Calculated properties

PBEsol, harmonic, at constant volume predicts that NeIr₄P₁₂ in #204 (element: Ne) has an isochoric heat capacity at T = 298 K from harmonic lattice dynamics (DFT-PBEsol) of 348 J/(mol K).